{"compound": "FeSi4P4", "space_group": "No. 1", "method": "r²SCAN", "electron-phonon contribution to the band gap temperature coefficient at 300 K (fixed lattice) [meV/K]": -0.24, "band gap ZPR at fixed lattice parameters [meV]": -77, "vibrational correction to the static bandgap at 300 K without lattice expansion [meV]": -115}
{"compound": "K2NaAlP2", "space_group": "No. 72", "system": "n-type conduction", "method": "r2SCAN with spin–orbit coupling", "Seebeck coefficient (1e+18 cm⁻³ doping, 600 K) [μV K⁻¹]": -590, "Seebeck coefficient (1e+19 cm⁻³ doping, 600 K) [μV K⁻¹]": -393, "Seebeck coefficient (1e+20 cm⁻³ doping, 600 K) [μV K⁻¹]": -205, "Seebeck coefficient (1e+21 cm⁻³ doping, 600 K) [μV K⁻¹]": -77}
{"compound": "CeTcIrSi2", "space_group": "No. 119", "method": "r²SCAN", "optical absorption per unit volume of a small spherical particle in water between 400 and 700 nm [μm²/μm³]": 15, "optical absorption per unit volume of a small spherical particle in water between 700 and 1350 nm [μm²/μm³]": 6.1}
{"compound": "Ti5NbO12", "space_group": "No. 12", "system": "(110) surface plane, terminated by O over O and 2 Ti", "method": "r²SCAN", "E_surf [J/m2]": 1.25}
{"compound": "CsAuSe2S", "space_group": "No. 15", "method": "r2SCAN+rVV10", "electron effective mass perpendicular to the ab plane [mₑ]": 0.34, "electron effective mass along [010] [mₑ]": 0.55, "conduction-band effective mass along a [mₑ]": 0.86}
{"compound": "pyrochlore Tm2Sn2O7", "system": "temp. 300 K", "method": "r²SCAN", "frequency at 50% cumulative lattice thermal conductivity [cm^-1]": 48, "frequency at 90% cumulative lattice thermal conductivity [cm^-1]": 256}
{"compound": "NbSe3(001) [P21/m] deposited on BaSnO3(110) [Pm-3m]", "method": "r2SCAN+rVV10", "shortest distance across the interface [Å]": 1.99, "interface dipole [eV]": 0.0614}
{"compound": "BaSrBiMgO6", "space_group": "No. 216", "method": "r²SCAN", "ε_2 at 0.5 eV excluding the intraband (Drude) term": 11, "ε_2 at 0.75 eV excluding the intraband (Drude) term": 3.2, "ε_2 at 1 eV excluding the intraband (Drude) term": 2.3, "ε_2 at 1.25 eV excluding the intraband (Drude) term": 0.91, "ε_2 at 1.5 eV excluding the intraband (Drude) term": 0.41, "ε_2 at 2 eV excluding the intraband (Drude) term": 0.15}
{"compound": "Sc2Zr3Ti3P4", "space_group": "No. 31", "system": "SL with (m, n) = (2, 2)", "method": "r²SCAN", "N(E) within ~0.4 eV of E_F [states/eV per atom]": 0.673}
{"compound": "LiTlNd2Mo4O16", "space_group": "No. 15", "system": "Dy_{Nd} center, under the most favorable growth conditions for the defect", "method": "r2SCAN with HSE06 band edges", "formation energy at the VBM for charge state 0 [eV]": 0.17}
{"compound": "Sr3Ga3SbSi2O14", "space_group": "P321", "system": "Ga vacancy, in the growth that favours it most", "method": "r2SCAN with HSE06 band edges", "formation energy for E_F in the middle of the band gap [eV]": 4.84}
{"compound": "Y2Sn3", "space_group": "P4/m", "method": "r²SCAN", "EFG tensor eigenvalue V_zz for Y [×10²¹ V/m²]": -2.66, "electric field gradient asymmetry η at the yttrium nucleus": 0.27}
{"compound": "MgPt4", "space_group": "Imma", "method": "r²SCAN", "volume per atom [Å^3/atom]": 15.6}
{"compound": "ordered Sn3Te0.5Se1.5", "space_group": "No. 38", "method": "rVV10", "softest optical mode frequency at q = 0 (negative if unstable) [cm^-1]": -45.05}
{"compound": "amorphous HfAl2O5", "system": "Ni on Al's site, mean over sites", "method": "HSE06", "remark": "this method missed its lab check; a learned potential made the glass", "E_vert(-2→-1) referenced to the valence band maximum [eV]": 2.93, "vertical charge transition level below the CBM, charge -2 to -1 [eV]": 2.80}
{"compound": "HfZn2Si", "space_group": "No. 123", "method": "r²SCAN", "ε_2 at 0.5 eV excluding the intraband (Drude) term": 27, "ε_2 at 0.75 eV excluding the intraband (Drude) term": 19, "ε_2 at 1 eV excluding the intraband (Drude) term": 15, "ε_2 at 1.25 eV excluding the intraband (Drude) term": 13, "ε_2 at 1.5 eV excluding the intraband (Drude) term": 12, "ε_2 at 2 eV excluding the intraband (Drude) term": 20}